Calculated properties

With r²SCAN+rVV10, we obtain for Sr6TeSe5 (C2/m) a hole mass 4° off [101] of 0.79 m₀, a hole effective mass along the b axis of 0.81 m₀ and a hole mass 4° off [10$\bar{1}$] of 0.85 m₀.
With r²SCAN+rVV10, we obtain for triclinic C$_{26}$H$_{26}$F$_{6}$N$_{8}$O$_{6}$Si (P$\bar{1}$, #2) a hole effective mass along the b axis of 2.6 m₀ and an effective mass of holes at 5° to the a-axis of 6.2 m₀.
Calculations on rhombohedral CsSmSe$_{2}$ (R$\bar{3}$m, #166) with r²SCAN+rVV10 yield a hole eff. mass (ab plane) of 0.54 m₀ and a hole effective mass along [001] of 3.6 m₀.
Calculations on trigonal KTlNiF$_{6}$ (P$\bar{3}$1c, #163) with r²SCAN+U yield a hole eff. mass (ab plane) of 36 m₀.
With r²SCAN+rVV10, we obtain for orthorhombic ordered Cs$_{1.5}$Na$_{0.5}$Te (Ibam, #72) a hole effective mass along [001] of 1.0 m₀, a hole effective mass along the a axis of 3.2 m₀ and a hole effective mass along the b axis of 36 m₀.
Calculations on orthorhombic Ag$_{3}$TaS$_{4}$ (Pmn2$_{1}$, #31) with r2SCAN meta-GGA yield a hole effective mass along the b axis of 0.76 m₀, a hole effective mass along the a axis of 0.98 m₀ and a hole effective mass along [001] of 1.3 m₀.
With r²SCAN+U, we obtain for monoclinic AgV$_{2}$(PO$_{4}$)(P$_{2}$O$_{7}$) (C2/c, #15) an effective mass of holes in the [101] direction of 3.8 m₀, a hole mass 16° off [10$\bar{1}$] of 10 m₀ and a hole effective mass along the b axis of 13 m₀.
Calculations on monoclinic CsFeP$_{2}$S$_{7}$ (C2, #5) with r²SCAN+rVV10 yield a hole mass 7° off [10$\bar{1}$] of 2.3 m₀, a hole effective mass along the b axis of 3.0 m₀ and a hole mass 8° off [101] of 3.8 m₀.